{"formula": "Sc4SiSe3", "sg": "I4/mmm", "case": "+2% uniaxial strain along [100]", "xc": "PBEsol", "volume [Å^3/atom]": 20.0}
{"formula": "DyPt8P2", "sg": "C2/m, #12", "xc": "r2SCAN", "average atomic basin volume of dysprosium from Bader analysis [Å³]": 15.1, "average atomic basin volume of platinum from Bader analysis [Å³]": 17.6, "average atomic basin volume of phosphorus from Bader analysis [Å³]": 11.1}
{"formula": "BaAg2SiTe2Se2", "sg": "C2, #5", "xc": "r²SCAN+rVV10", "electric field gradient V_zz at Te [×10²¹ V/m²]": 37.9, "(V_xx − V_yy)/V_zz at the Te site": 0.78, "electric field gradient V_zz at Se [×10²¹ V/m²]": 23.9, "(V_xx − V_yy)/V_zz at the Se site": 0.68}
{"formula": "Ti2MoPd", "sg": "Fm-3m, #225", "xc": "r2SCAN", "perceptual lightness L*": 81, "a* (CIELAB colour)": -4, "b* (CIELAB color)": -6, "C*_ab": 7}
{"formula": "RbAg2Cd2Cl7", "sg": "I4/mmm, #139", "xc": "r²SCAN+rVV10", "DOS effective mass m_d* of the conduction band [m₀]": 0.49, "effective density of states for electrons at T = 300 K [cm⁻³]": 8.6e+18, "splitting between the lowest and second-lowest conduction bands [eV]": 1.21, "m_h [m₀]": 0.75, "m*_DOS,h [m₀]": 2.4, "effective density of states for holes at T = 300 K [cm⁻³]": 9.2e+19}
{"formula": "HfCu", "sg": "P4/nmm, #129", "xc": "r2SCAN", "shear modulus [GPa]": 58.3, "Young's modulus of elasticity [GPa]": 153, "negative ratio of transverse to axial strain": 0.31, "calculated density [g/cm³]": 12.1, "modulus of hydrostatic compression [GPa]": 136, "A^U": 0.35}
{"formula": "Eu6FeCoC8", "sg": "P-1, #2", "xc": "r2SCAN", "E_f [eV atom⁻¹]": -0.21}
{"formula": "La8RhAl2", "sg": "Immm", "xc": "r2SCAN", "3p orbital population per Al atom (occupied states)": 2.0, "Al 3p-band center vs. E_F (occupied states) [eV]": -1.34}
{"formula": "Ba2CaPt2", "sg": "Immm, #71", "xc": "r2SCAN", "position of the reflectivity dip [nm]": 410, "reflectivity at the dip [%]": 36}
{"formula": "Ba2AlGaSn2H2", "sg": "P3m1", "case": "+2.25% uniaxial strain along [0001], other dimensions held", "xc": "r2SCAN", "electron effective mass [m₀]": 0.07}
{"formula": "CsLiMgO2", "sg": "C2/m", "xc": "DD-RSH-CAM", "computed min. direct gap [eV]": 6.891}
{"formula": "Lu15In4TiN20", "sg": "R3m, #160", "xc": "r2SCAN", "calculated density [g/cm³]": 10.95, "signed distance to the hull of all other phases (positive above) [meV per atom]": 61, "E_coh per atom [eV atom⁻¹]": 5.98, "density of states at the Fermi level [per eV per atom]": 0.08}
{"formula": "CdMnPa2O8", "sg": "C2", "xc": "HSE06", "computed lowest direct bandgap [eV]": 3.12, "computed energy gap including spin-orbit interaction [eV]": 3.00}
{"formula": "Y2MgNi2", "sg": "Cmmm, #65", "xc": "r2SCAN", "interband imaginary permittivity ε″ at 0.5 eV": 61, "interband imaginary permittivity ε″ at 0.75 eV": 48, "interband imaginary permittivity ε″ at 1 eV": 32, "interband imaginary permittivity ε″ at 1.25 eV": 26, "interband imaginary permittivity ε″ at 1.5 eV": 24, "interband imaginary permittivity ε″ at 2 eV": 16}
{"formula": "AuInS2", "sg": "R-3m, #166", "xc": "r2SCAN", "one-dimensional r.m.s. amplitude of vibration of gold atoms at 0 K [Å]": 0.042, "one-dimensional r.m.s. amplitude of vibration of indium atoms at 0 K [Å]": 0.041, "one-dimensional r.m.s. amplitude of vibration of sulfur atoms at 0 K [Å]": 0.050}
{"formula": "Rb7NbBi2Sb2", "sg": "Imma", "xc": "r²SCAN+rVV10", "volume [Å^3/atom]": 48.6}
{"formula": "hafnium(IV) oxide", "sg": "P42/nmc, #137", "case": "C on the O site (C_O)", "xc": "r²SCAN with HSE06 band edges", "remark": "further charges may be stable", "zero-phonon line (ZPL) for hole capture at q = +3 [eV]": 3.33, "lattice relaxation energy for hole capture by the +3 charge state [eV]": 1.37, "average phonon energy ⟨ħω⟩ for hole trapping at a defect of charge +3 [meV]": 88, "lower-bound estimate of the Huang–Rhys parameter S for hole trapping in charge state +3": 15.6, "classical barrier height E_b for nonradiative h⁺ capture at q = +3 [eV]": 0.70, "photoluminescence peak energy for radiative recombination of a valence-band hole with the defect in charge state +3 [eV]": 1.96}
{"formula": "Ti2Pt", "sg": "I4/mmm, #139", "xc": "PBEsol", "stiffness matrix element C33 [GPa]": 237.3, "stiffness matrix element C44 [GPa]": 104.1, "frequency of the highest optical mode at Γ in the computed cell [cm-1]": 329.0, "VRH Poisson's ratio": 0.304, "speed of sound (longitudinal, polycrystalline) [km/s]": 5.223, "transverse sound velocity v_t of the polycrystalline aggregate [km/s]": 2.772}
{"formula": "Ca10Sn6F", "sg": "I-42m", "xc": "r2SCAN", "bulk modulus B [GPa]": 38}
{"formula": "Ba2Zn3Al", "sg": "Cm, #8", "xc": "r2SCAN", "bulk modulus B [GPa]": 30}
{"formula": "Cu2NiSiO4", "sg": "P2/m, #10", "case": "[001] axis strained uniaxially by +0.8%", "xc": "MACE-MPA-0 (machine-learned potential)", "lowest optical phonon frequency at Γ (imaginary shown as negative) [cm-1]": 98.76}
{"formula": "RhAsTe", "sg": "P213, #198", "case": "(001) surface plane, thickness t = 15.4 Å", "xc": "vdW-DF-cx", "CBM depth below vacuum [eV]": 4.69}
{"formula": "Ir2CoNiCu2Al6", "sg": "I4mm", "xc": "AM05", "E_f [eV atom⁻¹]": -0.61}
{"formula": "ZrO2(001) (P42/nmc)/MgS(100) (Fm-3m) interface", "xc": "r²SCAN+rVV10", "work per unit area to separate the interface into two free surfaces [J/m2]": 1.75, "minimum atom–atom distance between film and substrate [Å]": 1.98, "interface dipole (ID) [eV]": 0.782}